Calculated properties

FeCoSi (#62) by HSE -> theoretical energy gap 0.0 eV
HgCd3Br8 (#166) by HSE -> theoretical energy gap 2.9 eV
tin(IV) selenide (SnSe2) (#205) by rev-vdW-DF2 -> theoretical energy gap 0.0 eV; vs observed: SnSe2 (phase not stated): band gap = 1.0 eV (single crystal, indirect)
Li8TaNb7O24 (#146) by HSE -> theoretical energy gap 5.2 eV
Ga2TiS4 (P3m1) by HSE -> theoretical energy gap 1.2 eV
NaAuP2 (Cm) by B3PW91 -> theoretical energy gap 1.0 eV
NaIrS2 (#166) by r²SCAN -> theoretical energy gap 0.7 eV
WIr8(001) surface (#139), film 3.8 angstroms in thickness by HSE -> theoretical energy gap 0.0 eV
melilite-type SrGdAl3O7 (#35) by HSE -> theoretical energy gap 6.0 eV
TlSr2PuBr8 (P2/m) by r²SCAN+rVV10 -> theoretical energy gap 1.0 eV
Sr6Pd5 (Immm) by r²SCAN -> theoretical energy gap 0.0 eV
Ga4SiO8 (#12), (001) plane strained biaxially by +4.5%, remaining dimensions unchanged by HSE -> theoretical energy gap 3.7 eV
Sc5SbTe4 (#71), at the lattice parameters of Sc5AsTe4 by GGA-PBEsol -> theoretical energy gap 0.0 eV
K2YHf2O2N3 (#166) by HSE -> theoretical energy gap 3.0 eV
C7H9NO (#7) by HSE -> theoretical energy gap 4.7 eV
C13H32Br2N2O2 (#1) by HSE -> theoretical energy gap 6.2 eV
NaLi2TiCl6 (#1) by r²SCAN+U -> theoretical energy gap 1.8 eV
CaCl3F12 (R3c) by r²SCAN -> theoretical energy gap 0.0 eV
Cr(SO4)F (P-1) by HSE -> theoretical energy gap 4.8 eV
Mg3ReN4 (#31) by HSE -> theoretical energy gap 0.9 eV
SrTi2O4 (#63) by PBEsol+DMFT -> theoretical energy gap 0.0 eV
C14H14O7Zn (#4) by HSE -> theoretical energy gap 3.6 eV
AgAlTiSe4 (#82), at the lattice parameters of AgAlSnSe4 by HSE03 -> theoretical energy gap 1.8 eV
Li11Co2O8 (#25) by r²SCAN+U -> theoretical energy gap 1.0 eV